DFT results

The neutral tin vacancy (site 1 of 2) in Sn3InAg12 (space group P4/mmm, no. 123) (relative to the pure elements, supercell of 32 atoms) was studied in vdW-DF (remark: doubtful: it includes the strain energy of another functional's geometry), where its defect formation energy equals -0.2 eV. AgNbO(SeO3)2 (space group Cmcm) was studied in r2SCAN+rVV10, where its field gradient Vzz (Se) equals -38.5 ×10²¹ V/m² and its field gradient's asymmetry (Se) equals 0.38. melt-quenched amorphous As–Se (17 at.% As and 83 at.% Se) was studied in r2SCAN+rVV10 (remark: a learned potential made the glass), where its density equals 4.292 g/cm³, its Young's modulus equals 12.550 GPa, its mean coordination equals 2.171, its mean bond length equals 2.388 Å and its formation energy equals 0.041 eV/atom. ordered BaTe0.2Se0.8 (space group Immm, no. 71) was studied in r2SCAN+rVV10, where its highest phonon frequency equals 171 cm-1, its highest longitudinal phonon frequency at gamma equals 171 cm-1, its mean phonon frequency equals 94 cm-1, its Debye temperature of the mean phonon frequency equals 181 K, its widest phonon gap equals 0 cm-1 and its zero point energy equals 17.5 meV/atom. Within r²SCAN, In2Rh3Nb (space group P4/mmm, no. 123) is found to have a states at the Fermi level per eV per atom of its element (Nb 4d) of 1.24, a states at the Fermi level per eV per atom of its element (Rh 4d) of 0.46, a states at the Fermi level per eV per atom of its element (In 5s) of 0.020 and a states at the Fermi level per eV per atom of its element (In 5p) of 0.12. Within PET-OMAD-S (machine-learned potential), Mo3TaTi2 (space group Cmmm, no. 65) is found to have a lowest optical phonon at the zone centre (negative if imaginary) of 114.4 cm⁻¹. Rh6Zr5Mg (space group Immm, no. 71) was studied in r²SCAN, where its mean Bader basin volume (Mg) equals 5.7 Å³, its mean Bader basin volume (Zr) equals 13.3 Å³ and its mean Bader basin volume (Rh) equals 22.6 Å³. LiAcSbH (space group P3m1) was studied in r²SCAN, where its mean Bader basin volume (Li) equals 3.5 Å³, its mean Bader basin volume (Ac) equals 26.4 Å³, its mean Bader basin volume (Sb) equals 44.2 Å³ and its mean Bader basin volume (H) equals 11.0 Å³. Within r²SCAN, the neutral lanthanum vacancy (next to 4 La and 12 Pd) in CuPd8La3 (space group Cm, no. 8) (36-atom host supercell) is found to have a density of states within about 0.4 eV of the Fermi level of 0.462 states/eV per atom. Within r2SCAN's bands fitted to HSE06's (with spin-orbit coupling), In3KSe4 (space group I422, no. 97) (temperature: 600, bands: hse06, carriers: electrons, doping: 19) is found to have a band gap of the bands used, in HSE06 with spin-orbit coupling of 2.03 eV. Within r²SCAN, Al3Tm2Si2 (space group C2/m, no. 12) is found to have an elastic constant (C46) of 1.5 GPa. The neutral oxygen self-interstitial in bismuth vanadate (BiVO4) (space group Pnna, no. 52) (relative to the pure elements, supercell of 48 atoms) was studied in GGA-PBEsol, where its defect formation energy equals 1.2 eV.